BiEuO6Ra2 (space group R-3, No. 148)
functional: r2SCAN
largest spin moment within a sphere: 5.91 μB

InSbSn (space group P3m1, No. 156)
functional: PBEsol + spin-orbit coupling
superconducting gap: 0.27 meV
gap spread: 34 %
London penetration depth: 40 nm
coherence length: 500 nm
Sommerfeld coefficient with phonon enhancement: 4.5 mJ/(K² mol of formula units)
states of both spins at Fermi level: 0.38 per eV per atom

Rh3ScTi2 (space group P4/mmm, No. 123)
functional: r2SCAN
states at the Fermi level per eV per atom of its element (Sc 3d): 0.57
states at the Fermi level per eV per atom of its element (Ti 3d): 1.15
states at the Fermi level per eV per atom of its element (Rh 4d): 0.53

CaO12S3Ti (space group R3c, No. 161), p-type conduction
functional: HSE06 + spin-orbit coupling
remark: The holes are so heavy that they may hop rather than move in bands, which the calculation assumes
Seebeck coefficient at 600 K (doping 1e+18 per cm³): 798 μV/K
Seebeck coefficient at 600 K (doping 1e+19 per cm³): 600 μV/K
Seebeck coefficient at 600 K (doping 1e+20 per cm³): 401 μV/K
Seebeck coefficient at 600 K (doping 1e+21 per cm³): 198 μV/K

AlCuSe4Zn2 (space group I-42m, No. 121), (001) face
functional: r²SCAN+rVV10
surface energy: 0.70 J/m²

NbRu2Sn (space group I4/mmm, No. 139)
functional: r2SCAN
reflectance (450 nm): 61 %
reflectance (550 nm): 56 %
reflectance (633 nm): 52 %
reflectance (650 nm): 51 %

Al2Co2IrMn2Rh (space group P-4m2, No. 115)
functional: r2SCAN
colour CIELAB (L*): 75
colour CIELAB (a*): -1
colour CIELAB (b*): -2
colour CIELAB (C*): 2

β-BeO, +3% axial strain in the [100] direction
functional: r²SCAN+D3(BJ)
lowest optical phonon at the zone centre (negative if imaginary): 195.5 cm⁻¹
mean electronic relative permittivity: 2.891
long-wavelength refractive index (mean over directions): 1.700
experiment: unstrained BeO (P63mc): electronic permittivity = 2.95 (square of refractive index); unstrained BeO (hexagonal, P63mc): refractive index = 1.719 (293 K)